Calculated properties

crystal; theory; remark; result; experimental value
In0.125Ga0.875As0.25Sb0.75/In0.4375Al0.5625As0.5625Sb0.4375 heterostructure (substrate: InAs(001)); HSE06 + SOC; -; "conduction band offset ΔE_c (positive if lower in the first layer) 0.312 eV; valence band offset ΔE_v (positive if lower in the second layer) 0.463 eV; calculated bandgap of the first layer 0.344 eV; calculated bandgap of the second layer 1.12 eV"; -
Al0.4375Ga0.5625Sb/In0.25Al0.375Ga0.375As0.0625Sb0.9375 on InAs0.5625Sb0.4375(001); HSE06 + SOC; -; "conduction band offset ΔE_c (positive if lower in the first layer) -0.150 eV; valence band offset ΔE_v (positive if lower in the second layer) 0.030 eV; calculated bandgap of the first layer 0.824 eV; calculated bandgap of the second layer 0.704 eV"; -
GaSb/CdS0.625Te0.375 on InAs(110); HSE06 + SOC; this method failed a lab check: barrier for electrons; conduction band offset ΔE_c (positive if lower in the first layer) -0.552 eV; -
GaAs0.25Sb0.75/In0.5625Ga0.4375As0.8125Sb0.1875 on InP(001); HSE06 + SOC; -; "conduction band offset ΔE_c (positive if lower in the first layer) -0.596 eV; valence band offset ΔE_v (positive if lower in the second layer) 0.370 eV; calculated bandgap of the first layer 0.634 eV; calculated bandgap of the second layer 0.407 eV"; -
AlGaSb (Al fraction 0.875)/AlGaSb (Al fraction 0.0625) heterostructure (substrate: GaSb(001)); HSE06 + SOC; -; "conduction band offset ΔE_c (positive if lower in the first layer) -0.398 eV; valence band offset ΔE_v (positive if lower in the second layer) -0.356 eV; calculated bandgap of the first layer 1.394 eV; calculated bandgap of the second layer 0.640 eV"; -
GaAs/HgMgS (Hg fraction 0.125) heterostructure (substrate: GaAs(110)); HSE06 + SOC; this method failed a lab check: barrier for electrons; conduction band offset ΔE_c (positive if lower in the first layer) 0.034 eV; -
Zn0.6875Cd0.3125Se0.8125Te0.1875/Zn0.3125Cd0.6875S0.625Te0.375 heterostructure (substrate: InP(001)); HSE06 + SOC; -; "conduction band offset ΔE_c (positive if lower in the first layer) -0.129 eV; valence band offset ΔE_v (positive if lower in the second layer) -0.257 eV; calculated bandgap of the first layer 1.674 eV"; -
β-(Al0.125Ga0.875)2O3/β-Al1.25In0.5Ga0.25O3 heterostructure (substrate: β-Al1.25In0.5Ga0.25O3(−201)); a dielectric-dependent hybrid + SOC; -; "conduction band offset ΔE_c (positive if lower in the first layer) 0.523 eV; calculated bandgap of the first layer 5.119 eV; calculated bandgap of the second layer 5.589 eV"; -
In0.1875Ga0.8125As0.6875P0.3125/AlGaAs (Al fraction 0.0625) heterostructure (substrate: GaAs(001)); HSE06 + SOC; -; "conduction band offset ΔE_c (positive if lower in the first layer) 0.045 eV; valence band offset ΔE_v (positive if lower in the second layer) -0.058 eV; calculated bandgap of the first layer 1.386 eV; calculated bandgap of the second layer 1.373 eV"; -
ZnO/Mg0.125Cd0.0625Zn0.8125O on ZnO(10−10); HSE06 + SOC; -; "conduction band offset ΔE_c (positive if lower in the first layer) 0.012 eV; calculated bandgap of the first layer 2.471 eV; calculated bandgap of the second layer 2.550 eV"; -
Si0.15625Ge0.84375/Si on Si(001); HSE06 + SOC; -; "conduction band offset ΔE_c (positive if lower in the first layer) -0.314 eV; valence band offset ΔE_v (positive if lower in the second layer) 0.884 eV; calculated bandgap of the first layer 0.552 eV; calculated bandgap of the second layer 1.123 eV"; -
GeSn (Sn fraction 0.09375)/GaAs0.4375P0.4375Sb0.125 heterostructure (substrate: GaAs(110)); HSE06 + SOC; this method failed a lab check: barrier for electrons; conduction band offset ΔE_c (positive if lower in the first layer) 0.334 eV; -
LaAl0.25Sc0.75O3/Ba0.5Sr0.5TiO3 heterostructure (substrate: Ba0.5Sr0.5TiO3(001)); a dielectric-dependent hybrid + SOC; this method failed a lab check: barrier for electrons; conduction band offset ΔE_c (positive if lower in the first layer) -2.718 eV; -
GaSb/In0.8125Al0.1875As0.5625Sb0.4375 heterostructure (substrate: GaSb(110)); HSE06 + SOC; -; "conduction band offset ΔE_c (positive if lower in the first layer) -0.442 eV; valence band offset ΔE_v (positive if lower in the second layer) 0.289 eV; calculated bandgap of the first layer 0.593 eV; calculated bandgap of the second layer 0.441 eV"; -
LaAl0.25Y0.75O3/BaSnO3 heterostructure (substrate: LaAl0.25Y0.75O3(001)); a dielectric-dependent hybrid + SOC; this method failed a lab check: barrier for electrons; conduction band offset ΔE_c (positive if lower in the first layer) -3.981 eV; -
GaSb/Al0.875Ga0.125As0.5Sb0.5 on GaSb(001); HSE06 + SOC; -; "conduction band offset ΔE_c (positive if lower in the first layer) 0.122 eV; valence band offset ΔE_v (positive if lower in the second layer) 0.547 eV; calculated bandgap of the first layer 0.589 eV; calculated bandgap of the second layer 1.258 eV"; -
LaAl0.75Y0.25O3/PbSnO3 on NdScO3(001); a dielectric-dependent hybrid + SOC; this method failed a lab check: barrier for electrons; conduction band offset ΔE_c (positive if lower in the first layer) -2.702 eV; -
ZnSe/Ge on GaAs(110); HSE06 + SOC; this method failed a lab check: barrier for electrons; conduction band offset ΔE_c (positive if lower in the first layer) -0.052 eV; the interface of Ge with ZnSe: conduction band offset 0.51 eV (in size, average value, amorphous and crystalline Ge, photoemission)
KTaO3/K0.5Ag0.5Ta0.5Nb0.5O3 on NdScO3(001); a dielectric-dependent hybrid + SOC; this method failed a lab check: barrier for electrons; conduction band offset ΔE_c (positive if lower in the first layer) -0.298 eV; -
InP/In0.625Ga0.375As0.125P0.875 heterostructure (substrate: InP(110)); HSE06 + SOC; -; "conduction band offset ΔE_c (positive if lower in the first layer) -0.088 eV; valence band offset ΔE_v (positive if lower in the second layer) -0.169 eV; calculated bandgap of the first layer 1.384 eV; calculated bandgap of the second layer 1.127 eV"; -
CdMgS (Cd fraction 0.25)/ZnMgSe (Zn fraction 0.875) heterostructure (substrate: GaAs(001)); HSE06 + SOC; -; "conduction band offset ΔE_c (positive if lower in the first layer) -0.086 eV; valence band offset ΔE_v (positive if lower in the second layer) -1.201 eV; calculated bandgap of the first layer 3.705 eV; calculated bandgap of the second layer 2.418 eV"; -
GaSb/In0.1875Al0.8125As0.125Sb0.875 on AlAs0.1875Sb0.8125(110); HSE06 + SOC; -; "conduction band offset ΔE_c (positive if lower in the first layer) 0.276 eV; valence band offset ΔE_v (positive if lower in the second layer) 0.361 eV; calculated bandgap of the first layer 0.638 eV; calculated bandgap of the second layer 1.275 eV"; -
In0.25Al0.1875Ga0.5625As/Al0.4375Ga0.5625As0.75Sb0.25 heterostructure (substrate: GaAs(001)); HSE06 + SOC; -; "conduction band offset ΔE_c (positive if lower in the first layer) 0.371 eV; valence band offset ΔE_v (positive if lower in the second layer) -0.182 eV; calculated bandgap of the first layer 1.26 eV; calculated bandgap of the second layer 1.45 eV"; -
ZnTe/HgMgSe (Hg fraction 0.375) heterostructure (substrate: ZnTe(001)); HSE06 + SOC; -; "conduction band offset ΔE_c (positive if lower in the first layer) -1.266 eV; valence band offset ΔE_v (positive if lower in the second layer) 0.952 eV; calculated bandgap of the first layer 1.989 eV; calculated bandgap of the second layer 1.675 eV"; -